formula, symmetry, functional, remark, result
HfTaNb2N4, P4/mmm, SevenNet-0 (machine-learned potential), -, volume of the conventional unit cell (Z = 1) 91.72 Å³
triclinic Al₉Ir₃MoPt₃W₈, No. 1, DFT-HSE06, doubtful: the cell isn't fully relaxed, volume of the conventional unit cell 363.1 Å³; number of formula units Z 1
ZrCoAs, P4/nmm, DFT-PBE, -, volume of the conventional unit cell 108.2 Å³; number of atoms in the cell 6
tetragonal MnMoV₄, No. 123, DFT-r2SCAN, -, volume of the conventional unit cell 80.34 Å³; number of formula units Z 1
orthorhombic barium orthostannate (Ba₂SnO₄), No. 70, SevenNet-l3i5 (machine-learned potential), -, volume of the conventional unit cell (56 atoms) 1173 Å³; volume per atom 20.94 Å³
monoclinic ordered Mg₀.₅Zn₀.₅S, No. 6, DFT-r2SCAN, -, volume of the conventional unit cell 84.14 Å³; number of atoms in the cell 4
Ti2NbSn, Fm-3m, DFT-r2SCAN, -, volume of the conventional unit cell (Z = 4) 285.0 Å³
MgZn2-type Fe₂Sc, -, DFT-PBE, -, volume of the conventional unit cell (Z = 4) 168.0 Å³; volume per atom 14.00 Å³
face-centered cubic palladium, -, DFT-r2SCAN, -, volume of the conventional unit cell 59.85 Å³; number of atoms in the cell 4
Ti2Ga, P63/mmc, DFT-PBE, -, volume of the conventional unit cell (Z = 2) 97.26 Å³; volume per atom 16.21 Å³
cubic AsPdY, No. 216, r2SCANh, -, volume of the conventional unit cell (Z = 4) 254.2 Å³
Li2CaTiO4, I-42m, r2SCAN+U, -, volume of the conventional unit cell (Z = 2) 178.1 Å³; volume per atom 11.13 Å³
Hf3Ru2Fe, P4/mmm, r2SCAN+rVV10, -, volume of the conventional unit cell 97.56 Å³; number of atoms in the cell 6; volume per atom 16.26 Å³
rock-salt YbS, Fm-3m, revPBE+D3, -, volume of the conventional unit cell (Z = 4) 163.4 Å³
BaSrTiSnO6, Pmmm, rigid-ion Morse (force field), -, volume of the conventional unit cell (Z = 1) 130.8 Å³; volume per atom 13.08 Å³
rhombohedral Eu₃F₄Se, No. 166, DFT-PBE, -, "volume of the conventional unit cell (hexagonal axes, Z = 3) 475.7 Å³"